DFT results

U4V2O13(SeO4)4 (P-1); HSE06; computed minimum direct band gap: 3.78 eV
KAg2PS4 (I-42m); r2SCAN + spin-orbit coupling; thermoelectric power of the undoped crystal at 900 K with density-of-states scattering: -812 μV K⁻¹
WMoTe₃Se (P-6m2, hexagonal); HSE06; computed electronic band gap: 0.65 eV
La₂ZnMnO₆ (P2₁/c, monoclinic), 600 K; r2SCAN+U; cubic anharmonicity of the forces at classical thermal amplitudes as a percentage of the harmonic term: 20; percentage of the inverse lifetime of heat-carrying phonons due to four-phonon collisions: 12; wave-like tunneling share of κ_L in percent: 32
MgGa₄O₇ (C2/c, monoclinic), manganese replacing magnesium (Mn_{Mg}); r2SCAN with HSE06 band edges; zero-phonon line for hole capture in charge state 0: 2.73 eV; lattice reorganization energy λ (h⁺ capture, initial q = 0): 1.08 eV; average phonon energy ⟨ħω⟩ for hole trapping at a defect of charge 0: 68 meV; lower limit of the Huang-Rhys parameter for hole capture at q = 0: 15.8; classical activation energy for non-radiative capture of a hole by the defect with charge 0: 0.63 eV; emission peak energy for radiative hole capture in charge state 0: 1.65 eV
orthorhombic cadmium diphosphide, hole transport; HSE06 + spin-orbit coupling; 900 K Seebeck coefficient when doped to 1e+18 carriers per cubic centimeter: 744 μV K⁻¹; 900 K Seebeck coefficient when doped to 1e+19 carriers per cubic centimeter: 546 μV K⁻¹; 900 K Seebeck coefficient when doped to 1e+20 carriers per cubic centimeter: 352 μV K⁻¹; 900 K Seebeck coefficient when doped to 1e+21 carriers per cubic centimeter: 181 μV K⁻¹
Ru₂Pt₂Ni₅ (C2/m, monoclinic); r2SCAN; density of states within about 0.2 eV of the Fermi energy: 1.173 states/eV per atom; degree of spin polarisation around E_F: -11.00 %; maximum spin magnetic moment on a single atom: 0.902 μB
AuRhSe₄ (P2/m, monoclinic); r2SCAN; Pugh's ratio B/G: 1.45; longitudinal wave velocity: 3.56 km s⁻¹; shear wave velocity: 2.13 km s⁻¹; v_m: 2.36 km s⁻¹; θ_D: 250 K; theoretical minimum κ_L: 0.55 W/m-K
I4/mmm Sr3Ti2O7(001) on I-42m Cu2CdSnS4(001); r2SCAN+rVV10 with HSE06 band edges; valence band offset of Sr₃Ti₂O₇ with respect to Cu₂CdSnS₄: -1.20 eV; conduction band offset of Sr₃Ti₂O₇ with respect to Cu₂CdSnS₄: 1.19 eV
Y₂GaTe (R-3m, rhombohedral), lutetium replacing yttrium (Lu_{Y}), 1 out of 14; r2SCAN; ΔE_sub: 0.35 eV
TlVF₈ (Amm2, orthorhombic), +2% [001] uniaxial strain, lateral dimensions fixed; r2SCAN (remark: doubtful); hole conductivity effective mass (directional harmonic mean): 0.908 m_e
Mn₅O₈ (C2/m, monoclinic), temperature: 780; HSE06 (remark: without scattering by spins); largest principal value of the lattice thermal conductivity tensor at 780 K (HSE06, phonon BTE): 5.97 W/m-K; isotropic average of κ_l at 780 K in the absence of isotopic disorder (HSE06 Boltzmann transport calculation): 5.02 W/m-K; phonon thermal conductivity along a at 780 K from the BTE with HSE06 force constants: 3.92 W/m-K; b-axis lattice thermal conductivity at 780 K (HSE06, phonon BTE): 5.63 W/m-K; phonon thermal conductivity along c at 780 K from Boltzmann transport calculations with the HSE06 hybrid functional: 5.93 W/m-K
La2YAg2 (P4/mbm); r2SCAN; interband ε_2 at 0.5 eV: 87; interband ε_2 at 0.75 eV: 69; interband ε_2 at 1 eV: 46; interband ε_2 at 1.25 eV: 31; interband ε_2 at 1.5 eV: 19; interband ε_2 at 2 eV: 11
AgBi₂Se₃F (P2₁/m, monoclinic); r2SCAN; elastic stiffness constant C11: 78.3 GPa; elastic stiffness constant C12: 52.7 GPa; elastic stiffness constant C13: 48.9 GPa; elastic stiffness constant C22: 91.7 GPa; elastic stiffness constant C23: 43.9 GPa; elastic stiffness constant C33: 71.5 GPa
AgAlSiSe4 (I-4), +2% uniaxial strain along [001]; HSE06; computed direct gap E_g,dir: 3.217 eV
crystalline Pt₃Ti on an amorphous ZrO₂ substrate, interfacial oxygen 4.5 nm⁻²; r2SCAN (remark: a learned potential made the glass; this method failed its lab check); effective work function: 4.998 eV